Q: What does r2SCAN+U give for monoclinic WCoGdNaO6 [P21, #4]?
A: The zz component of the W electric-field-gradient tensor in its principal axis system is 8.00 ×10²¹ V/m² and the asymmetry parameter of the electric field gradient at W is 0.54.

Q: What does r2SCAN+U give for tetragonal TaCu2LaRa2O8 [P4/mmm, #123]?
A: The zz component of the Ra electric-field-gradient tensor in its principal axis system is 6.54 ×10²¹ V/m², the asymmetry parameter of the electric field gradient at Ra is 0.00, the zz component of the La electric-field-gradient tensor in its principal axis system is -7.53 ×10²¹ V/m², the asymmetry parameter of the electric field gradient at La is 0.00, the La quadrupolar coupling constant C_Q (absolute value) is 37.5 MHz and the highest nuclear quadrupole resonance frequency of lanthanum is 8.04 MHz.

Task: estimate the r²SCAN result for trigonal KCaBe2B2O6F [P-31c, #163].
Answer: zz component of the K electric-field-gradient tensor in its principal axis system -1.81 ×10²¹ V/m², asymmetry parameter of the electric field gradient at K 0.00, K quadrupolar coupling constant C_Q (absolute value) 2.64 MHz, highest nuclear quadrupole resonance frequency of potassium 1.32 MHz, zz component of the Ca electric-field-gradient tensor in its principal axis system -2.83 ×10²¹ V/m² and asymmetry parameter of the electric field gradient at Ca 0.00

Q: What does r2SCAN+rVV10 give for triclinic C22H36F8I2N2O2 [P-1, #2]?
A: The zz component of the O electric-field-gradient tensor in its principal axis system is -20.8 ×10²¹ V/m², the asymmetry parameter of the electric field gradient at O is 0.90, the O quadrupolar coupling constant C_Q (absolute value) is 12.9 MHz, the highest nuclear quadrupole resonance frequency of oxygen is 3.46 MHz, the zz component of the N electric-field-gradient tensor in its principal axis system is -6.80 ×10²¹ V/m² and the asymmetry parameter of the electric field gradient at N is 0.75.

Q: What does r²SCAN give for Hf4ZnPN2 [P-6m2]?
A: The zz component of the Zn electric-field-gradient tensor in its principal axis system is -11.2 ×10²¹ V/m², the asymmetry parameter of the electric field gradient at Zn is 0.00, the Zn quadrupolar coupling constant C_Q (absolute value) is 33.1 MHz, the highest nuclear quadrupole resonance frequency of zinc is 9.92 MHz, the zz component of the P electric-field-gradient tensor in its principal axis system is 0.87 ×10²¹ V/m² and the asymmetry parameter of the electric field gradient at P is 0.00.

Task: estimate the r2SCAN+rVV10 result for orthorhombic SnSbAs [Imm2, #44].
Answer: zz component of the Sn electric-field-gradient tensor in its principal axis system -2.77 ×10²¹ V/m², asymmetry parameter of the electric field gradient at Sn 0.30, zz component of the As electric-field-gradient tensor in its principal axis system -7.86 ×10²¹ V/m², asymmetry parameter of the electric field gradient at As 0.22, As quadrupolar coupling constant C_Q (absolute value) 59.1 MHz and highest nuclear quadrupole resonance frequency of arsenic 29.8 MHz

Task: estimate the r²SCAN result for In2(TeO3)3 [Pnma].
Answer: zz component of the In electric-field-gradient tensor in its principal axis system 4.27 ×10²¹ V/m², asymmetry parameter of the electric field gradient at In 0.92, In quadrupolar coupling constant C_Q (absolute value) 79.7 MHz and highest nuclear quadrupole resonance frequency of indium 12.3 MHz

Task: estimate the r²SCAN result for tetragonal V5NbSb2 [P-4m2, #115].
Answer: zz component of the Nb electric-field-gradient tensor in its principal axis system 3.21 ×10²¹ V/m², asymmetry parameter of the electric field gradient at Nb 0.00, Nb quadrupolar coupling constant C_Q (absolute value) 24.9 MHz, highest nuclear quadrupole resonance frequency of niobium 4.14 MHz, zz component of the Sb electric-field-gradient tensor in its principal axis system -3.32 ×10²¹ V/m² and asymmetry parameter of the electric field gradient at Sb 0.15

Q: What does r²SCAN give for CoNi2PdN [P4/mmm]?
A: The zz component of the Co electric-field-gradient tensor in its principal axis system is -2.17 ×10²¹ V/m², the asymmetry parameter of the electric field gradient at Co is 0.00, the Co quadrupolar coupling constant C_Q (absolute value) is 22.0 MHz, the highest nuclear quadrupole resonance frequency of cobalt is 4.72 MHz, the zz component of the Ni electric-field-gradient tensor in its principal axis system is -2.38 ×10²¹ V/m² and the asymmetry parameter of the electric field gradient at Ni is 0.49.

Task: estimate the r2SCAN+U result for monoclinic MnCuTeO6 [Pc, #7].
Answer: zz component of the Cu electric-field-gradient tensor in its principal axis system 24.7 ×10²¹ V/m², asymmetry parameter of the electric field gradient at Cu 0.39, Cu quadrupolar coupling constant C_Q (absolute value) 131 MHz, highest nuclear quadrupole resonance frequency of copper 67.3 MHz, zz component of the Mn electric-field-gradient tensor in its principal axis system -1.81 ×10²¹ V/m² and asymmetry parameter of the electric field gradient at Mn 0.28

Q: What does r²SCAN give for monoclinic TlKCs2F6 [C2/m, #12]?
A: The zz component of the Cs electric-field-gradient tensor in its principal axis system is -0.93 ×10²¹ V/m², the asymmetry parameter of the electric field gradient at Cs is 0.57, the Cs quadrupolar coupling constant C_Q (absolute value) is 0.077 MHz, the highest nuclear quadrupole resonance frequency of cesium is 0.016 MHz, the zz component of the K electric-field-gradient tensor in its principal axis system is 0.20 ×10²¹ V/m² and the asymmetry parameter of the electric field gradient at K is 0.78.

Task: estimate the r2SCAN+rVV10 result for CuPtS4 [C2/c].
Answer: zz component of the Cu electric-field-gradient tensor in its principal axis system -0.42 ×10²¹ V/m², asymmetry parameter of the electric field gradient at Cu 0.25, Cu quadrupolar coupling constant C_Q (absolute value) 2.24 MHz and highest nuclear quadrupole resonance frequency of copper 1.13 MHz

Task: estimate the r²SCAN result for monoclinic Fe2La2P2N [C2/m, #12].
Answer: zz component of the P electric-field-gradient tensor in its principal axis system -0.61 ×10²¹ V/m², asymmetry parameter of the electric field gradient at P 0.64, zz component of the N electric-field-gradient tensor in its principal axis system 0.19 ×10²¹ V/m², asymmetry parameter of the electric field gradient at N 0.91, N quadrupolar coupling constant C_Q (absolute value) 0.096 MHz and highest nuclear quadrupole resonance frequency of nitrogen 0.094 MHz

Task: estimate the r²SCAN result for orthorhombic ZnBaOSe [Cmcm, #63].
Answer: zz component of the Ba electric-field-gradient tensor in its principal axis system 6.18 ×10²¹ V/m², asymmetry parameter of the electric field gradient at Ba 0.83, Ba quadrupolar coupling constant C_Q (absolute value) 35.3 MHz, highest nuclear quadrupole resonance frequency of barium 19.6 MHz, zz component of the Zn electric-field-gradient tensor in its principal axis system -1.45 ×10²¹ V/m² and asymmetry parameter of the electric field gradient at Zn 0.95

Q: What does r²SCAN give for SrFe5As3 [Cmcm]?
A: The zz component of the Sr electric-field-gradient tensor in its principal axis system is -2.06 ×10²¹ V/m², the asymmetry parameter of the electric field gradient at Sr is 0.36, the Sr quadrupolar coupling constant C_Q (absolute value) is 15.2 MHz and the highest nuclear quadrupole resonance frequency of strontium is 2.50 MHz.

Task: estimate the r2SCAN+rVV10 result for trigonal Y2Se [P-3m1, #164].
Answer: zz component of the Y electric-field-gradient tensor in its principal axis system -1.45 ×10²¹ V/m², asymmetry parameter of the electric field gradient at Y 0.00, zz component of the Se electric-field-gradient tensor in its principal axis system 2.02 ×10²¹ V/m² and asymmetry parameter of the electric field gradient at Se 0.00

Q: What does r2SCAN+U give for Rb2Na4Co2O5 [P42/mnm]?
A: The zz component of the Rb electric-field-gradient tensor in its principal axis system is -4.88 ×10²¹ V/m², the asymmetry parameter of the electric field gradient at Rb is 0.53, the Rb quadrupolar coupling constant C_Q (absolute value) is 15.7 MHz, the highest nuclear quadrupole resonance frequency of rubidium is 8.23 MHz, the zz component of the Co electric-field-gradient tensor in its principal axis system is 4.12 ×10²¹ V/m² and the asymmetry parameter of the electric field gradient at Co is 0.67.

Q: What does r2SCAN+U give for Mn5Nb(PO4)6 [P1]?
A: The zz component of the Nb electric-field-gradient tensor in its principal axis system is 5.43 ×10²¹ V/m², the asymmetry parameter of the electric field gradient at Nb is 0.41, the Nb quadrupolar coupling constant C_Q (absolute value) is 42.0 MHz and the highest nuclear quadrupole resonance frequency of niobium is 6.90 MHz.

Q: What does r²SCAN give for tetragonal BiSn3Ni12 [P4/mmm, #123]?
A: The zz component of the Bi electric-field-gradient tensor in its principal axis system is 6.85 ×10²¹ V/m², the asymmetry parameter of the electric field gradient at Bi is 0.00, the Bi quadrupolar coupling constant C_Q (absolute value) is 69.9 MHz and the highest nuclear quadrupole resonance frequency of bismuth is 11.6 MHz.

Q: What does r2SCAN+rVV10 give for ScInCl4 [Pbcn]?
A: The zz component of the Sc electric-field-gradient tensor in its principal axis system is 0.75 ×10²¹ V/m², the asymmetry parameter of the electric field gradient at Sc is 0.12, the Sc quadrupolar coupling constant C_Q (absolute value) is 3.98 MHz, the highest nuclear quadrupole resonance frequency of scandium is 0.851 MHz, the zz component of the In electric-field-gradient tensor in its principal axis system is 3.60 ×10²¹ V/m² and the asymmetry parameter of the electric field gradient at In is 0.72.

Task: estimate the r²SCAN result for Sr2TiGeO6 [Fm-3m].
Answer: zz component of the Sr electric-field-gradient tensor in its principal axis system 0.00 ×10²¹ V/m², zz component of the Ti electric-field-gradient tensor in its principal axis system 0.00 ×10²¹ V/m², zz component of the Ge electric-field-gradient tensor in its principal axis system 0.00 ×10²¹ V/m², zz component of the O electric-field-gradient tensor in its principal axis system 7.27 ×10²¹ V/m², asymmetry parameter of the electric field gradient at O 0.00 and O quadrupolar coupling constant C_Q (absolute value) 4.50 MHz

Task: estimate the r²SCAN result for CaHf(PO4)2 [Pnma].
Answer: zz component of the Ca electric-field-gradient tensor in its principal axis system -4.70 ×10²¹ V/m², asymmetry parameter of the electric field gradient at Ca 0.70, Ca quadrupolar coupling constant C_Q (absolute value) 4.64 MHz, highest nuclear quadrupole resonance frequency of calcium 0.942 MHz, zz component of the Hf electric-field-gradient tensor in its principal axis system -14.9 ×10²¹ V/m² and asymmetry parameter of the electric field gradient at Hf 0.67

Task: estimate the r2SCAN+rVV10 result for HgAlSeBr [P3m1].
Answer: zz component of the Br electric-field-gradient tensor in its principal axis system 34.1 ×10²¹ V/m², asymmetry parameter of the electric field gradient at Br 0.00, Br quadrupolar coupling constant C_Q (absolute value) 255 MHz and highest nuclear quadrupole resonance frequency of bromine 127 MHz

Task: estimate the r²SCAN result for Ba4Ga4Al [P42/n].
Answer: zz component of the Ba electric-field-gradient tensor in its principal axis system 13.1 ×10²¹ V/m², asymmetry parameter of the electric field gradient at Ba 0.81, Ba quadrupolar coupling constant C_Q (absolute value) 75.0 MHz, highest nuclear quadrupole resonance frequency of barium 41.4 MHz, zz component of the Ga electric-field-gradient tensor in its principal axis system -3.94 ×10²¹ V/m² and Ga quadrupolar coupling constant C_Q (absolute value) 16.3 MHz